Crystal  Symmetry  Theory  Result
trigonal Nb2LiCsO6  P-3, no. 147  r2SCAN+rVV10  cell volume 166.7 Å³; number of formula units Z 1
tetragonal AlIn2Sc3  P4/mmm, no. 123  r2SCAN  cell volume 127.8 Å³; number of atoms in the cell 6; volume per atom 21.30 Å³
orthorhombic WPuN3  Ama2, no. 40  r2SCAN  unit-cell volume (20 atoms) 304.6 Å³
MgZr3Co8  R3m  r2SCAN  unit cell volume (hexagonal axes, 36 atoms) 492.8 Å³
cubic Cu7Zn  Fm-3m, no. 225  SevenNet-0 (machine-learned potential)  volume of the unit cell (Z = 4) 386.1 Å³; volume per atom 12.07 Å³
TiTa2W3  P4/mmm  r2SCAN+SOC  cell volume V 99.11 Å³; number of atoms in the cell 6
orthorhombic Ag4Au3PdSc4  Imm2, no. 44  r2SCAN  volume of the conventional unit cell 437.0 Å³; number of formula units Z 2
monoclinic FeNa2F5  C2/c, no. 15  HSE06  unit-cell volume (Z = 4) 433.9 Å³
tetragonal Co8WNbTa2  P-4m2, no. 115  SevenNet-0 (machine-learned potential)  conventional cell volume 151.2 Å³; number of atoms in the cell 12
monoclinic Ti2HfO6  Cm, no. 8  r2SCAN  unit-cell volume 211.0 Å³; number of atoms in the cell 18; volume per atom 11.72 Å³
tetragonal Pd2BaPAs  P4mm, no. 99  PET-MAD-S 1.6 (machine-learned potential)  cell volume V (5 atoms) 107.8 Å³
Os2N  P63/mmc  HSE06  conventional cell volume (6 atoms) 66.54 Å³
tetragonal Au2AgCuBa4O8  I4/mmm, no. 139  MACE-MPA-0 (machine-learned potential)  unit cell volume (32 atoms) 588.8 Å³; volume per atom 18.40 Å³
monoclinic Sn5SbAs6  Cm, no. 8  PET-OMAD-S (machine-learned potential)  cell volume V (Z = 2) 589.6 Å³
hexagonal LiScO2  P63/mmc, no. 194  MACE-MPA-0 (machine-learned potential)  unit cell volume 102.6 Å³; number of atoms in the cell 8
monoclinic In2Ca3As4  C2/m, no. 12  r2SCAN  unit cell volume 504.6 Å³; number of formula units Z 2
tetragonal AlSc2YN4  I-4m2, no. 119  PBEsol  unit cell volume (Z = 2) 183.8 Å³
orthorhombic WTaSi4  Cmmm, no. 65  PET-OMat-S (machine-learned potential)  volume of the conventional unit cell 170.5 Å³; number of formula units Z 2
orthorhombic Rh5Cr  Cmmm, no. 65  r2SCAN  cell volume V 163.3 Å³; number of atoms in the cell 12
MgSn2Br6  P-31m  PBEsol  volume of the unit cell 275.5 Å³; number of formula units Z 1; volume per atom 30.62 Å³
FePTe  P21/c  r2SCAN  volume of the conventional unit cell (Z = 4) 198.6 Å³; volume per atom 16.55 Å³
monoclinic Bi4ZrHf3Y4  C2/m, no. 12  PET-OMat-S (machine-learned potential)  cell volume (24 atoms) 634.7 Å³
monoclinic SnInPd3Ni3  Pm, no. 6  r2SCAN  unit cell volume 115.5 Å³; number of formula units Z 1
rhombohedral PbLa2CaO6  R-3, no. 148  MACE-MPA-0 (machine-learned potential)  unit cell volume (hexagonal axes, Z = 3) 480.6 Å³